First-principles data

* rhombohedral AlPS3Zn3 [R3m]: DFT (r2SCAN) net moment per formula unit 0.00 μB
* monoclinic Cl8CrMn2Na [P2/m]: r2SCAN+U net moment per formula unit 13.00 μB
* tetragonal FeO4Sb2 [P42/mbc]: DFT (PBE) (remark: other calculations of this phase find no net moment) net moment per formula unit 4.00 μB
* rhombohedral Ca2CdMg3NiS7 [R3m]: hybrid DFT (HSE06) (remark: the magnetic order is undecided) net moment per formula unit 2.00 μB
* orthorhombic Hf6MnRu5 [Immm]: DFT (r2SCAN) net moment per formula unit 0.00 μB
* tetragonal NiSb2Tb [P4/nmm]: DFT (r2SCAN) (remark: 4f moments left out) net moment per formula unit 0.00 μB
* cubic BaO6SrTa2 [Fm-3m]: DFT (r2SCAN) net moment per formula unit 0.00 μB
* CsLuTh3As5 [R3m]: DFT (PBE) net moment per formula unit 0.00 μB
* CoPt3Ni4 [C2]: DFT (PBEsol) (remark: doubtful: it relaxed to a cell whose proportions differ from the given one's by over 8%; another spin order may be lower) net moment per formula unit 5.62 μB
* monoclinic F2O6S2Sn [P21/c]: r2SCAN+rVV10 net moment per formula unit 0.00 μB
* tetragonal Ni2O7PbSn2 [I4/mmm]: optPBE-vdW (remark: not the ground state) net moment per formula unit 3.90 μB
* Gd3Hf2AuBi3 [P63/mcm]: PBE+U (remark: another spin order may be lower) net moment per formula unit 22.24 μB